Computed values

Crystal  Symmetry  Theory  Result
GaIn2Ca2  C2/m  r²SCAN  4p orbital population per Ga atom (occupied states) 2.6; E_F-referenced center of mass of the occupied Ga 4p partial DOS -2.57 eV
Ta3C2  R-3c  r²SCAN  5d orbital population per Ta atom (occupied states) 3.8; E_F-referenced center of mass of the occupied Ta 5d partial DOS -3.61 eV; 2p orbital population per C atom (occupied states) 3.3; E_F-referenced center of mass of the occupied C 2p partial DOS -4.86 eV
KNiAsO4·H2O  Pmn21  r2SCAN+U  4s orbital population per As atom (occupied states) 0.5; VBM-referenced center of mass of the occupied As 4s partial DOS -8.28 eV; 4p orbital population per As atom (occupied states) 1.2; VBM-referenced center of mass of the occupied As 4p partial DOS -4.54 eV; 2p orbital population per O atom (occupied states) 5.1; VBM-referenced center of mass of the occupied O 2p partial DOS -2.79 eV
PdNi2Te2  C2/c  r²SCAN  5p orbital population per Te atom (occupied states) 4.3; E_F-referenced center of mass of the occupied Te 5p partial DOS -4.45 eV
TiLa3O6  Cmc21  r2SCAN+U  5d orbital population per La atom (occupied states) 1.2; VBM-referenced center of mass of the occupied La 5d partial DOS -5.14 eV; 4f orbital population per La atom (occupied states) 0.2; VBM-referenced center of mass of the occupied La 4f partial DOS -4.25 eV; 3d orbital population per Ti atom (occupied states) 2.2; VBM-referenced center of mass of the occupied Ti 3d partial DOS -3.59 eV
Au4Cu3V  Pmma  r²SCAN  3d orbital population per V atom (occupied states) 3.9; E_F-referenced center of mass of the occupied V 3d partial DOS -1.61 eV; 3d orbital population per Cu atom (occupied states) 9.8; E_F-referenced center of mass of the occupied Cu 3d partial DOS -2.56 eV; 5d orbital population per Au atom (occupied states) 9.7; E_F-referenced center of mass of the occupied Au 5d partial DOS -5.03 eV
C14H12Cl4Sn  C2/c  r2SCAN+rVV10  5s orbital population per Sn atom (occupied states) 1.2; VBM-referenced center of mass of the occupied Sn 5s partial DOS -7.26 eV; 5p orbital population per Sn atom (occupied states) 1.6; 2p orbital population per C atom (occupied states) 3.1; 1s orbital population per H atom (occupied states) 0.7; VBM-referenced center of mass of the occupied H 1s partial DOS -5.48 eV
Sn4Ir2Rh  R-3m  r²SCAN  4d orbital population per Rh atom (occupied states) 8.4; E_F-referenced center of mass of the occupied Rh 4d partial DOS -2.32 eV; 5d orbital population per Ir atom (occupied states) 8.2; E_F-referenced center of mass of the occupied Ir 5d partial DOS -2.69 eV; 5s orbital population per Sn atom (occupied states) 1.4; E_F-referenced center of mass of the occupied Sn 5s partial DOS -7.67 eV